Calculated properties

## monoclinic In(NO$_3$)$_3$ (Cc), O-site vacancy, Wyckoff position 4a (0.52, 0.47, 0.71)
r2SCAN with HSE06 band edges results
remark: further charges may be stable
transition level above valence band (+1/0): 1.01 eV
transition level below conduction band (+1/0): 4.29 eV

## monoclinic Ag$_2$Ga$_2$Se$_3$S (C2)
r2SCAN+rVV10 results
bulk modulus: 53 GPa

## Ni2In-type MnNiGa
r2SCAN results
unscreened plasma energy of free electrons: 6.08 eV
least unscreened plasma energy over polarisations: 5.95 eV
lowest plasmon: 15.05 eV
plasmonic quality −ε1/ε2 at 633 nm: 0.05
sunlight absorbed by an opaque piece: 41 %
daylight through a 10 nm film: 28 %

## cubic Fr$_2$NaGdF$_6$ (Fm$\bar{3}$m)
r2SCAN results
effective density of valence states at 300 K: 2.2e+21 per cm³
distance to the next valence band of its spin: 0.00 eV
distance to the valence top of the other spin: 0.64 eV

## orthorhombic Zr$_3$ZnN (Cmcm)
r2SCAN results
plasma energy: 3.3 eV
root mean square Fermi speed: 0.32 ×10⁶ m/s
states of both spins at Fermi level: 0.69 per eV per atom
electron phonon coupling lambda: 0.52
transport electron phonon coupling: 0.56
phonon energy below which half of the transport coupling lies: 18 meV

## rhombohedral Cu$_3$TaTe$_3$Se (R3m)
r2SCAN and r2SCAN+rVV10 results
remark: signs depend on the cell's orientation
Pockels coefficient (r22): -1.37 pm/V
Pockels coefficient (r33): 0.54 pm/V
Pockels coefficient (r51): -0.36 pm/V
Pockels coefficient (r13): -0.11 pm/V

## orthorhombic La$_3$Mg$_3$Ga$_8$ (Immm)
r2SCAN results
unscreened plasma energy of free electrons: 3.06 eV
least unscreened plasma energy over polarisations: 2.83 eV
lowest plasmon: 13.16 eV
plasmonic quality −ε1/ε2 at 633 nm: 0.03
sunlight absorbed by an opaque piece: 38 %
daylight through a 10 nm film: 16 %

## CsNaCdS2 (I-4m2)
r2SCAN+rVV10 shifted to the HSE06 gap results
refractive index at long wavelengths: 2.09
electronic permittivity: 4.36
refractive index at 589 nm: 2.20
birefringence at long wavelengths: 0.040
birefringence at 589 nm: 0.042
Abbe number: 11